tetragonal ADA (NH6AsO4)
functional: revPBE
ion-clamped dielectric constant: 2.43

Cu3TeS3F [R3m, no. 160]
functional: HSE
ion-clamped dielectric constant: 7.13
refraction index: 2.67
optical birefringence: 0.460
electronic zero-frequency reflectivity R(0): 0.207
optical polarizability: 23.7 Å³ per formula unit

Nd2SiO5 [P21/c, no. 14]
functional: r²SCAN
ion-clamped dielectric constant: 3.62
ionic contribution to the dielectric constant: 9.09
refraction index: 1.90
optical birefringence: 0.054
electronic zero-frequency reflectivity R(0): 0.097
optical polarizability: 12.3 Å³ per formula unit

olivine-type Ca2SiS4
functional: r²SCAN
ion-clamped dielectric constant: 4.08
ionic contribution to the dielectric constant: 3.71
refraction index: 2.02
optical birefringence: 0.067
electronic zero-frequency reflectivity R(0): 0.114
optical polarizability: 20.9 Å³ per formula unit

La17Sc15O48 [P-1]
functional: r²SCAN
ion-clamped dielectric constant: 4.61
lowest optical phonon frequency at Γ: 48 cm^-1
maximum phonon frequency ω_max at Γ (with NAC): 670 cm^-1
average frequency ω_avg of the polar lattice vibrations: 132 cm^-1

MnN2O2 [P21/m, no. 11]
functional: r2SCAN+rVV10 and HSE06
remark: has imaginary modes
ion-clamped dielectric constant: 3.42
refraction index: 1.85
optical birefringence: 0.625
electronic zero-frequency reflectivity R(0): 0.089
optical polarizability: 8.24 Å³ per formula unit
highest polar longitudinal optical phonon frequency: 2417 cm^-1

Mg7FeSi4O16 [P-1]
functional: HSE
ion-clamped dielectric constant: 2.77
refraction index: 1.66
optical birefringence: 0.048
electronic zero-frequency reflectivity R(0): 0.062
optical polarizability: 25.9 Å³ per formula unit
experimental value: Mg1.750Fe0.250SiO4 (alloy, olivine, Pnma): refractive index = 1.6726 (single crystal, at 589 nm, middle principal value, natural crystal, Fe includes minor Mn, Abbe crystal refractometer)

Ag2(NO3)Cl [Pnma, no. 62]
functional: HSE
ion-clamped dielectric constant: 3.43
refraction index: 1.85
optical birefringence: 0.127
electronic zero-frequency reflectivity R(0): 0.089
optical polarizability: 11.2 Å³ per formula unit

Ba3ScB9O18 [P63/m, no. 176]
functional: r²SCAN
remark: has imaginary modes
ion-clamped dielectric constant: 2.92
refraction index: 1.71
optical birefringence: 0.111
electronic zero-frequency reflectivity R(0): 0.068
optical polarizability: 34.0 Å³ per formula unit
highest polar longitudinal optical phonon frequency: 1529 cm^-1

Zn2GeO4 [Pnma, no. 62]
functional: HSE
ion-clamped dielectric constant: 3.07
lowest optical phonon frequency at Γ: 60 cm^-1
maximum phonon frequency ω_max at Γ (with NAC): 843 cm^-1

Mg2OSe [Pmmn, no. 59]
functional: r²SCAN
ion-clamped dielectric constant: 4.68
ionic contribution to the dielectric constant: 9.42
refraction index: 2.16
optical birefringence: 0.113
electronic zero-frequency reflectivity R(0): 0.135
optical polarizability: 7.93 Å³ per formula unit

PtS2 [R-3m]
functional: r2SCAN and r2SCAN+rVV10
ion-clamped dielectric constant: 11.3
ionic contribution to the dielectric constant: 0.87
refraction index: 3.35
optical birefringence: 1.230
electronic zero-frequency reflectivity R(0): 0.292
optical polarizability: 11.0 Å³ per formula unit

BaYAgS3 [Cmcm]
functional: r²SCAN
ion-clamped dielectric constant: 5.81
ionic contribution to the dielectric constant: 10.1
refraction index: 2.41
optical birefringence: 0.138
electronic zero-frequency reflectivity R(0): 0.171
optical polarizability: 21.6 Å³ per formula unit

Gd11Y5O24 [C2, no. 5]
functional: r2SCAN and HSE06
ion-clamped dielectric constant: 3.68
ionic contribution to the dielectric constant: 9.90
refraction index: 1.92
optical birefringence: 0.001
electronic zero-frequency reflectivity R(0): 0.099
optical polarizability: 69.8 Å³ per formula unit

LaSe2F [P-1, no. 2]
functional: r²SCAN
ion-clamped dielectric constant: 6.06
ionic contribution to the dielectric constant: 6.24
refraction index: 2.46
optical birefringence: 0.384
electronic zero-frequency reflectivity R(0): 0.178
optical polarizability: 14.4 Å³ per formula unit

MgZn2S3 [Cmc21, no. 36]
functional: B3LYP
ion-clamped dielectric constant: 4.59
lowest optical phonon frequency at Γ: 79 cm^-1
maximum phonon frequency ω_max at Γ (with NAC): 384 cm^-1

NaGdTi2O6 [Pmn21, no. 31]
functional: HSE06, on the structure from r2SCAN+U
ion-clamped dielectric constant: 5.09

NaBa3TaO6 [R-3c, no. 167]
functional: HSE
ion-clamped dielectric constant: 3.67
refraction index: 1.92
optical birefringence: 0.058
electronic zero-frequency reflectivity R(0): 0.099
optical polarizability: 20.5 Å³ per formula unit

LiY(BH4)4 [P-42m, no. 111]
functional: HSE
ion-clamped dielectric constant: 2.49
refraction index: 1.58
optical birefringence: 0.071
electronic zero-frequency reflectivity R(0): 0.050
optical polarizability: 16.4 Å³ per formula unit

AgCu2PS4 [I-42m, no. 121]
functional: r²SCAN
ion-clamped dielectric constant: 8.01
ionic contribution to the dielectric constant: 1.96
refraction index: 2.83
optical birefringence: 0.003
electronic zero-frequency reflectivity R(0): 0.228
optical polarizability: 24.6 Å³ per formula unit

ScGaO3 [P63cm, no. 185]
functional: HSE
ion-clamped dielectric constant: 3.88
refraction index: 1.97
optical birefringence: 0.010
electronic zero-frequency reflectivity R(0): 0.106
optical polarizability: 6.35 Å³ per formula unit

Ag2Cu2O3 [I41/amd]
functional: r2SCAN and PBEsol+U
ion-clamped dielectric constant: 8.70
ionic contribution to the dielectric constant: 1.91
refraction index: 2.95
optical birefringence: 0.088
electronic zero-frequency reflectivity R(0): 0.244
optical polarizability: 15.9 Å³ per formula unit

SrBiCuS3 [P21/m, no. 11]
functional: r²SCAN
ion-clamped dielectric constant: 7.48
ionic contribution to the dielectric constant: 22.6
refraction index: 2.73
optical birefringence: 0.442
electronic zero-frequency reflectivity R(0): 0.216
optical polarizability: 23.2 Å³ per formula unit

NiGaCrO4 [P4122, no. 91]
functional: HSE
ion-clamped dielectric constant: 4.28
refraction index: 2.07
optical birefringence: 0.005
electronic zero-frequency reflectivity R(0): 0.121
optical polarizability: 8.82 Å³ per formula unit

antifluorite Mg2Sn
functional: HSE06+D3
ion-clamped dielectric constant: 14.8
experimental value: electronic permittivity = 15.5

K2(OH)Br [P21/m, no. 11]
functional: r²SCAN
ion-clamped dielectric constant: 2.40
ionic contribution to the dielectric constant: 3.27
refraction index: 1.55
optical birefringence: 0.014
electronic zero-frequency reflectivity R(0): 0.046
optical polarizability: 8.70 Å³ per formula unit

BaAuSF [Cmme, no. 67]
functional: r²SCAN
ion-clamped dielectric constant: 5.06
ionic contribution to the dielectric constant: 5.79
refraction index: 2.25
optical birefringence: 0.444
electronic zero-frequency reflectivity R(0): 0.148
optical polarizability: 12.2 Å³ per formula unit

La6MoO12 [R-3, no. 148]
functional: HSE
ion-clamped dielectric constant: 4.25
refraction index: 2.06
optical birefringence: 0.063
electronic zero-frequency reflectivity R(0): 0.120
optical polarizability: 37.7 Å³ per formula unit

normal spinel Mg2TiO4 [Fd-3m]
functional: HSE
ion-clamped dielectric constant: 3.42
refraction index: 1.85
optical birefringence: 0.000
electronic zero-frequency reflectivity R(0): 0.089
optical polarizability: 7.84 Å³ per formula unit
experimental value: refractive index = 1.959 (cubic, at 589 nm)

KSb(PO4)2 [R-3, no. 148]
functional: HSE
ion-clamped dielectric constant: 2.55
refraction index: 1.60
optical birefringence: 0.025
electronic zero-frequency reflectivity R(0): 0.053
optical polarizability: 13.7 Å³ per formula unit

CaY2Se2S2 [P2/m, no. 10]
functional: r2SCAN and r2SCAN+rVV10
ion-clamped dielectric constant: 5.46
ionic contribution to the dielectric constant: 7.46
refraction index: 2.34
optical birefringence: 0.191
electronic zero-frequency reflectivity R(0): 0.161
optical polarizability: 26.6 Å³ per formula unit

CaMnGe [P4/nmm]
functional: HSE
ion-clamped dielectric constant: 14.4
refraction index: 3.79
optical birefringence: 0.357
electronic zero-frequency reflectivity R(0): 0.339
optical polarizability: 12.5 Å³ per formula unit